{"formula": "AlAsGaN", "sg": "P3m1", "xc": "LDA", "unit cell volume [Å³]": 64.33, "number of formula units Z": 1, "volume per atom [Å³]": 16.08}
{"formula": "ordered Ba0.5Sr0.5HfO3", "sg": "P4/mmm", "xc": "PBEsol", "unit cell volume (10 atoms) [Å³]": 140.4}
{"formula": "GaB4N3P2", "sg": "R3m", "xc": "PET-MAD-S 1.6 (machine-learned potential)", "unit cell volume (hexagonal axes, Z = 3) [Å³]": 278.9}
{"formula": "TbOCl", "sg": "P4/nmm", "xc": "r2SCAN", "unit cell volume (6 atoms) [Å³]": 101.9, "volume per atom [Å³]": 16.98}
{"formula": "Pb5S4Se", "sg": "C2/m", "xc": "PET-OMat-S (machine-learned potential)", "unit cell volume [Å³]": 552.9, "number of formula units Z": 2, "volume per atom [Å³]": 27.65}
{"formula": "KScSe2 (potassium scandium selenide)", "sg": "P-3m1", "xc": "PET-OMAD-S (machine-learned potential)", "unit cell volume [Å³]": 102.3, "number of formula units Z": 1}
{"formula": "CsMn2AsS", "sg": "Cmcm", "xc": "r2SCAN", "unit cell volume [Å³]": 515.4, "number of atoms in the cell": 20, "volume per atom [Å³]": 25.77}
{"formula": "K2Cu3Cl2F6", "sg": "R-3m", "xc": "r2SCAN+rVV10", "unit cell volume (hexagonal axes) [Å³]": 697.3, "number of atoms in the cell": 39}
{"formula": "hydrophilite (CaCl2)", "xc": "MS2", "unit cell volume (6 atoms) [Å³]": 169.4}
{"formula": "zinc-blende CdTe", "sg": "F-43m", "xc": "PBEsol", "unit cell volume [Å³]": 273.3, "number of formula units Z": 4}
{"formula": "Sc3Si5", "sg": "P-62m", "xc": "PBEsol", "unit cell volume [Å³]": 130.3, "number of atoms in the cell": 8, "volume per atom [Å³]": 16.29}
{"formula": "Ga2Al2AsN3", "sg": "P3m1", "xc": "PBEsol", "unit cell volume [Å³]": 110.0, "number of atoms in the cell": 8, "volume per atom [Å³]": 13.75}
{"formula": "Bi2Se3 (bismuth selenide)", "sg": "P-3m1", "xc": "r2SCAN+rVV10", "unit cell volume (Z = 1) [Å³]": 147.8}
{"formula": "Mo2O16P4Sr", "sg": "P21/c", "xc": "r2SCAN+U", "unit cell volume (46 atoms) [Å³]": 588.3}
{"formula": "MgZnSn2As4 (magnesium zinc tin arsenide)", "sg": "Ama2", "xc": "SevenNet-0 (machine-learned potential)", "unit cell volume [Å³]": 881.9, "number of formula units Z": 4}
{"formula": "O4SiTh", "sg": "I41/amd", "xc": "r2SCAN", "unit cell volume [Å³]": 323.6, "number of atoms in the cell": 24}
{"formula": "SiSe3", "sg": "P21/m", "xc": "vdW-DF2", "unit cell volume [Å³]": 226.7, "number of formula units Z": 2}
{"formula": "intermetallic Ru3Rh2Co2", "sg": "R-3m", "xc": "MACE-MPA-0 (machine-learned potential)", "unit cell volume (hexagonal axes) [Å³]": 280.0, "number of atoms in the cell": 21}
{"formula": "Cr3CuN (chromium copper nitride)", "sg": "Pm-3m", "xc": "r2SCAN", "remark": "doubtful: a missing or small moment may come from starting with too little spin, or none", "unit cell volume [Å³]": 53.06, "number of atoms in the cell": 5}
{"formula": "Y16SnRu15O48 (yttrium tin ruthenium oxide)", "sg": "P-1", "xc": "r2SCAN", "unit cell volume (80 atoms) [Å³]": 920.8, "volume per atom [Å³]": 11.51}
{"formula": "MoCo", "sg": "R-3m", "xc": "EAM (force field)", "remark": "not the ground state", "unit cell volume (hexagonal axes, Z = 3) [Å³]": 84.19, "volume per atom [Å³]": 14.03}
{"formula": "K2PdH2 (potassium palladium hydride)", "sg": "Fdd2", "xc": "r2SCAN", "unit cell volume [Å³]": 957.6, "number of atoms in the cell": 40}
{"formula": "Zn3Ga2O6 (zinc gallium oxide)", "sg": "R3m", "xc": "PBEsol", "unit cell volume (hexagonal axes, 33 atoms) [Å³]": 365.3}
{"formula": "delafossite AlCuO2", "sg": "R-3m", "xc": "PET-MAD-S 1.6 (machine-learned potential)", "unit cell volume (hexagonal axes) [Å³]": 119.0, "number of atoms in the cell": 12}